{"formula": "InPt4Sr", "sg": "No. 216", "xc": "DFT-PBEsol", "remark": "without LO-TO splitting", "highest zone-center phonon [cm⁻¹]": 223}
{"formula": "CrF6Fr2Tl", "sg": "No. 225", "xc": "DFT-HSE06", "theoretical least direct gap [eV]": 5.54, "theoretical band gap with spin-orbit coupling [eV]": 5.31}
{"formula": "IrMg3", "sg": "No. 194", "xc": "DFT-r2SCAN", "formation energy [eV per atom]": -0.34}
{"formula": "Be2CoPt", "sg": "No. 225", "xc": "DFT-r2SCAN", "permittivity at 633 nm (ε1)": -0.57, "permittivity at 633 nm (ε2)": 28}
{"formula": "AlGa7P2Sb6", "sg": "No. 160", "case": "Sn(Ga) center (site 1 of 7), 14.3% Sn doping", "xc": "BEEF-vdW", "theoretical gap between filled and empty levels [eV]": 0.000}
{"formula": "copper zinc germanium sulfide", "sg": "No. 31", "case": "under 12 GPa", "xc": "DFT-HSE06", "volume [Å³ per atom]": 16.6}
{"formula": "Pnma PdSi(111) on Cmc21 Bi2GeO5(110)", "xc": "r²SCAN+rVV10 with HSE06 band edges", "remark": "this method failed a lab check: a barrier's change between two metals on one substrate", "hole barrier [eV]": 2.99}
{"formula": "K6NaORb", "sg": "No. 1", "xc": "DFT-r2SCAN", "field gradient's asymmetry (O)": 0.66, "quadrupole coupling size (O) [MHz]": 0.051, "highest NQR line (O) [MHz]": 0.014}
{"formula": "Ca2InS4", "sg": "No. 2", "xc": "DFT-r2SCAN", "nearest neighbours (S–S) [Å]": 2.12, "nearest neighbours (In–S) [Å]": 2.42, "nearest neighbours (Ca–S) [Å]": 2.73}
{"formula": "LaNTh", "sg": "No. 129", "xc": "r²SCAN+rVV10", "volume [Å³ per atom]": 23.3}
{"formula": "Ba3Lu2O5Te", "sg": "No. 123", "xc": "DFT-HSE06", "theoretical least direct gap [eV]": 3.00}
{"formula": "FLaSe2", "sg": "No. 12", "xc": "DFT-r2SCAN", "distance to the next valence band [eV]": 0.64}
{"formula": "NaMo6Br13", "sg": "P-1", "xc": "r²SCAN+U+rVV10", "energy above hull [meV/atom]": 278, "density [g/cm³]": 4.92}
{"formula": "yttrium niobate", "sg": "No. 13", "xc": "DFT-HSE06", "theoretical band gap [eV]": 4.97, "measured": "YNbO4 (C2/c): optical gap = 4.3 eV (luminescence excitation spectrum)"}
{"formula": "AlBiGe", "sg": "No. 6", "xc": "r²SCAN+rVV10", "theoretical band gap [eV]": 0.00}
{"formula": "CdCu2SnTe4", "sg": "No. 82", "xc": "DFT-HSE06", "remark": "doubtful: it includes the strain energy of another functional's geometry", "energy relative to the I-42m order [meV/atom]": 6.594}
{"formula": "Cl5Cs2FIr(100)", "sg": "No. 107", "case": "3.6 Å thick film", "xc": "HSE03", "magnetic moment [μB per atom]": 0.11}
{"formula": "Ga2Hf2W", "sg": "No. 127", "xc": "DFT-r2SCAN", "states at the Fermi level [per eV per atom]": 0.48}
{"formula": "Mg5Hg2S6Se", "sg": "Imm2", "xc": "PET-OMat-S (machine-learned potential)", "lowest optical phonon at the zone centre (negative if imaginary) [cm⁻¹]": 22.33}
{"formula": "Ba3Gd4O9", "sg": "No. 146", "xc": "DFT-r2SCAN", "electron density of states mass [m_e]": 0.57, "effective density of conduction states at 300 K [per cm³]": 1.1e+19, "distance to the next conduction band of its spin [eV]": 0.92, "distance to the conduction bottom of the other spin [eV]": 0.02, "hole mass [m_e]": 5.8, "hole density of states mass [m_e]": 7.9}
{"formula": "AuBa2Ga3Sn4", "sg": "No. 115", "xc": "DFT-r2SCAN", "resistivity times mean free path along worst axis [×10⁻¹⁶ Ω m²]": 109}
{"formula": "CaCoN", "sg": "No. 131", "xc": "DFT-r2SCAN", "gap slope with pressure [meV/GPa]": -30.8, "theoretical gap slope with log volume [eV]": 3.22, "theoretical least direct gap slope with log volume [eV]": 3.22, "log moment slope with log volume": 0.65, "hydrostatic bulk modulus [GPa]": 105}
{"formula": "thallium tetrafluoroborate", "sg": "No. 62", "xc": "DFT-r2SCAN", "rms displacement along one axis at 0 K (Tl) [Å]": 0.048, "rms displacement along one axis at 0 K (B) [Å]": 0.067, "rms displacement along one axis at 0 K (F) [Å]": 0.086}
{"formula": "AgBiOSe", "sg": "No. 129", "xc": "DFT-r2SCAN", "gap slope with pressure [meV/GPa]": 13.6, "theoretical gap slope with log volume [eV]": -1.08, "theoretical least direct gap slope with log volume [eV]": -4.05, "hydrostatic bulk modulus [GPa]": 79.2}
{"formula": "GeHgTe", "sg": "No. 156", "xc": "HSEsol", "density of states within about 0.4 eV of the Fermi level [states/eV per atom]": 0.210}
{"formula": "MnNiSTe", "sg": "No. 160", "xc": "r²SCAN+rVV10", "magnetic moment [μB per atom]": 0.00}
{"formula": "Cd2K3O6Sb", "sg": "No. 12", "case": "V(O) center, 4i site, fractional coordinates 0.27, 0, 0.69, growth regime where this defect forms most readily", "xc": "r²SCAN with HSE06 band edges", "remark": "further charges may be stable", "formation energy with Fermi level in mid gap [eV]": 0.77}
{"formula": "LaNiO3", "sg": "R-3c", "xc": "r²SCAN+U", "rms displacement along one axis at 0 K (La) [Å]": 0.033, "rms displacement along one axis at 0 K (Ni) [Å]": 0.034, "rms displacement along one axis at 0 K (O) [Å]": 0.060}
{"formula": "NbNiSi", "sg": "No. 62", "xc": "DFT-r2SCAN", "interband ε2 (3 eV)": 16, "interband ε2 (5 eV)": 11}
{"formula": "Al3NP2", "sg": "No. 186", "xc": "BLYP", "formation energy [eV per atom]": -0.86}
{"formula": "C6H15N3OP2", "sg": "No. 147", "xc": "r²SCAN+SOC", "valence spin splitting [meV]": 0.00, "valence spin splitting coefficient α [eV Å]": 0.00, "conduction spin splitting [meV]": 0.00, "conduction spin splitting coefficient α [eV Å]": 0.00}
{"formula": "RhSc5(100)", "sg": "No. 12", "xc": "DFT-PBEsol", "surface energy [J/m²]": 1.19}